DFT results

* RaIF (P4/nmm): r²SCAN+rVV10 unit-cell volume 183.1 Å³, number of atoms in the cell 6
* V<sub>6</sub>Zr<sub>2</sub>Sb<sub>9</sub> (P4/nmm): PBEsol unit-cell volume 661.3 Å³, number of atoms in the cell 34
* InCdTlI<sub>6</sub> (P312): MACE-MPA-0 (machine-learned potential) unit-cell volume 405.2 Å³, number of atoms in the cell 9, volume per atom 45.02 Å³
* Al<sub>2</sub>Ga<sub>2</sub>PSbAs<sub>2</sub> (Fmm2): r2SCAN unit-cell volume (32 atoms) 755.5 Å³, volume per atom 23.61 Å³
* C4H6N4O3Se2 (P-1): r²SCAN+D4 unit-cell volume (Z = 2) 423.8 Å³
* boron trisulfide (B<sub>2</sub>S<sub>3</sub>) (Cm): r2SCAN unit-cell volume 769.8 Å³, number of atoms in the cell 30
* ZnMgSn<sub>6</sub>O<sub>8</sub> (P1): MACE-MPA-0 (machine-learned potential) unit-cell volume 305.9 Å³, number of formula units Z 1
* Na2Pd2PaS4 (C2/m): r2SCAN unit-cell volume (Z = 2) 369.2 Å³